Calculations on monoclinic AgCuGeSe<sub>3</sub> [Cc, monoclinic] with r²SCAN yield a total magnetic moment of 0.00 μB per formula unit.

With GGA-PBEsol, we obtain for rhombohedral Mg<sub>3</sub>Ge<sub>9</sub>B<sub>36</sub>C [R3m, rhombohedral] a total spin moment per formula unit of 0.00 μB.

Calculations on trigonal VMo<sub>2</sub>TaSe<sub>8</sub> [P3m1, trigonal] with mBEEF (remark: another spin order may be lower) yield a net moment of 1.74 μB/formula unit.

Calculations on monoclinic CsCr<sub>5</sub>S<sub>8</sub> [C2/m, monoclinic] with r²SCAN yield a total magnetic moment of 0.00 μB/formula unit.

With r2SCAN+U, we obtain for triclinic MnFe<sub>2</sub>IrO<sub>6</sub> [P-1, triclinic] a magnetic moment per formula unit of 0.00 μB.

Calculations on orthorhombic ThPu<sub>2</sub>F<sub>11</sub> [Ibam, orthorhombic] with r2SCAN+U yield a net moment of 9.00 μB/formula unit.

With GGA-PBEsol, we obtain for CaCd3 [Pm-3m] a net magnetic moment of 0.00 μB/formula unit.

With HSEsol, we obtain for zinc-blende CdSe [F-43m] a net moment per formula unit of 0.00 μB.

Calculations on orthorhombic NaSi<sub>2</sub>N<sub>3</sub> [Cmc2<sub>1</sub>, orthorhombic] with HSE yield a magnetic moment of 0.00 μB per formula unit.

With r2SCANh, we obtain for orthorhombic Ca<sub>6</sub>Cu<sub>6</sub>BiSbP<sub>4</sub> [Amm2, orthorhombic] a M<sub>tot</sub> of 0.00 μB per formula unit.

With r²SCAN, we obtain for tetragonal bismuth copper oxytelluride (BiCuOTe) [P4/nmm, tetragonal] a magnetic moment of 0.00 μB per formula unit.

With rev-vdW-DF2, we obtain for trigonal Pt<sub>3</sub>TeSe<sub>2</sub> [P-3m1, trigonal] a magnetic moment per formula unit of 0.00 μB.

With r²SCAN, we obtain for tetragonal TaV<sub>5</sub>Pt<sub>2</sub> [P-4m2, tetragonal] a total magnetic moment per formula unit of 0.00 μB.

Calculations on gamma titanium aluminide with HSEsol (remark: in its own antiferromagnetic order) yield a net moment of 0.00 μB/formula unit.

Calculations on rhombohedral LaFeO3 [R-3c] with vdW-DF-C09 (remark: other calculations of this phase find no net moment) yield a total spin moment of 3.51 μB/formula unit.

With r2SCAN+rVV10, we obtain for KOs2O6 [I4122] a magnetic moment per formula unit of 0.00 μB.

Calculations on tetragonal PdCu<sub>6</sub>Au<sub>6</sub>Zn<sub>3</sub> [P4/mmm, tetragonal] with r²SCAN yield a total spin moment per formula unit of 0.00 μB.

With HSEsol, we obtain for Cs2CuSbCl6 [Fm-3m] a magnetic moment of 0.00 μB per formula unit.

Calculations on BaSrAg2Bi2 [Pnnm] with r2SCAN+rVV10 yield a magnetic moment of 0.00 μB/formula unit.

Calculations on monoclinic NdSiO [C2/m, monoclinic] with HISS (remark: not the ground state) yield a net magnetic moment per f.u. of 0.00 μ_B.

With HSE03, we obtain for tetragonal Ni<sub>5</sub>Co<sub>2</sub>Sn [I4/mmm, tetragonal] (remark: another spin order may be lower) a magnetic moment per formula unit of 7.11 μB.

With r2SCAN+SOC, we obtain for UZn2Ge2 [I4/mmm] (remark: another spin order may be lower) a total spin moment of 2.24 μB per formula unit.

With r²SCAN, we obtain for KTl2 [P63/mmc] a net magnetic moment of 0.00 μB/formula unit.

With r2SCAN+rVV10, we obtain for TlCuSiTe4 [I-4] a magnetic moment per formula unit of 0.00 μB.